Task: estimate the r2SCAN+D3(BJ)-ATM result for SrPd4In6 (I-42m, no. 121).
Answer: conventional cell volume (Z = 2) 489.4 Å³

Task: estimate the WC result for antifluorite dirubidium selenide.
Answer: unit cell volume 489.9 Å³ and number of formula units Z 4

Q: What does PBEsol give for SrRhIrGe2 (I-4m2, no. 119)?
A: The unit cell volume is 185.8 Å³ and the number of formula units Z is 2.

Q: What does r2SCAN give for BeCN2 (I-4m2, no. 119)?
A: The conventional cell volume is 75.81 Å³ and the number of atoms in the cell is 8.

Q: What does r2SCAN give for Ga5RuO4 (C2/m, no. 12)?
A: The unit cell volume (Z = 16) is 1915 Å³.

Task: estimate the HSE06 result for Ca3In6Bi2Sb (C2/m).
Answer: unit cell volume 672.6 Å³ and number of formula units Z 2

Task: estimate the LDA result for Mg2Al3GaO8 (Cm).
Answer: unit cell volume 239.4 Å³ and number of atoms in the cell 28

Q: What does r2SCAN+rVV10 give for calcium bromide iodide (CaIBr) (I4/m, no. 87)?
A: The unit-cell volume (Z = 8) is 964.8 Å³ and the volume per atom is 40.20 Å³.

Task: estimate the r2SCAN result for thallium monosulfide (TlS) (Pa-3, no. 205).
Answer: volume of the unit cell 526.1 Å³ and number of atoms in the cell 16

Q: What does PET-OMAD-S+D3(BJ) (machine-learned potential) give for ZnAl2GeN4 (I-42m)?
A: The volume of the conventional unit cell (Z = 2) is 171.0 Å³.

Q: What does PBE give for B1 cadmium monoxide?
A: The volume of the conventional unit cell (8 atoms) is 108.4 Å³.

Q: What does PBEsol give for ErPt5 (Cmmm, no. 65)?
A: The volume of the unit cell (Z = 2) is 212.5 Å³.

Task: estimate the PBE result for Ta3AlC2 MAX phase.
Answer: unit cell volume 160.6 Å³ and number of atoms in the cell 12

Q: What does r2SCAN give for LiNiFeO3 (P3m1)?
A: The volume of the conventional unit cell (Z = 1) is 55.14 Å³.

Q: What does r2SCAN give for ZnHg2Te3 (Cmc2_1, no. 36)?
A: The volume of the conventional unit cell is 792.0 Å³, the number of formula units Z is 4 and the volume per atom is 33.00 Å³.

Task: estimate the PBEsol result for CsNaGe2F6 (Pm).
Answer: unit cell volume 231.8 Å³ and number of atoms in the cell 10

Task: estimate the r2SCAN result for Cu4Si3 (R-3m, no. 166).
Answer: volume of the unit cell (hexagonal axes, 42 atoms) 599.3 Å³

Task: estimate the optB86b-vdW result for ilmenite-type TiSnO3 (R-3, no. 148).
Answer: cell volume (hexagonal axes, 30 atoms) 462.9 Å³

Q: What does PET-OMat-S (machine-learned potential) give for Ir2Ni2SiGe3 (Pm)?
A: The cell volume is 115.5 Å³ and the number of atoms in the cell is 8.

Q: What does r2SCAN give for Cr4Al3 (I4/mmm, no. 139) (remark: doubtful)?
A: The unit cell volume is 187.8 Å³, the number of atoms in the cell is 14 and the volume per atom is 13.42 Å³.

Task: estimate the r2SCAN result for K2NaAsCl6 (Fm-3m, no. 225).
Answer: volume of the conventional unit cell (40 atoms) 1091 Å³

Q: What does PBE give for S (P3121) (remark: doubtful: it relaxed to a cell whose proportions differ from the given one's by over 8%)?
A: The unit cell volume (3 atoms) is 99.22 Å³.

Q: What does r2SCAN+rVV10 give for SiAs4Se8 (F-43m, no. 216)?
A: The conventional cell volume (Z = 4) is 1299 Å³ and the volume per atom is 24.98 Å³.

Q: What does PBEsol give for Ga2Al (C2/m)?
A: The unit cell volume is 102.5 Å³ and the number of atoms in the cell is 6.

Q: What does MACE-MPA-0 (machine-learned potential) give for monoclinic InGaO3 (C2/m, no. 12)?
A: The unit-cell volume is 257.2 Å³ and the number of formula units Z is 4.

Q: What does r2SCAN give for WMoRuNi (P-1, no. 2)?
A: The unit-cell volume is 55.20 Å³ and the number of atoms in the cell is 4.

Q: What does r2SCAN give for indium(II) telluride-II?
A: The cell volume is 242.0 Å³, the number of formula units Z is 4 and the volume per atom is 30.25 Å³.

Q: What does MACE-MPA-0 (machine-learned potential) give for VIrGa (P-62m, no. 189)?
A: The unit cell volume (Z = 3) is 128.7 Å³.

Q: What does PET-OMat-S (machine-learned potential) give for Pd8AuZn2 (C2/m, no. 12)?
A: The cell volume V (22 atoms) is 336.1 Å³.

Task: estimate the PBE result for B2 ruthenium monoaluminide.
Answer: unit cell volume 27.14 Å³ and number of formula units Z 1

Task: estimate the SCAN+rVV10 result for HfSnO (P3m1, no. 156).
Answer: unit-cell volume (3 atoms) 60.36 Å³

Task: estimate the r2SCAN result for BaMg2LaMn (P4/mmm) (remark: doubtful).
Answer: conventional cell volume (5 atoms) 160.4 Å³